Computed values

Sr2Co2O5 (space group Cc), (010) surface, ending in 2 O over O by r²SCAN -> calculated surface gap 0.39 eV
LaF3 (space group P63/mmc), (0001) surface, ending in F over LaF by r²SCAN -> calculated surface gap 6.60 eV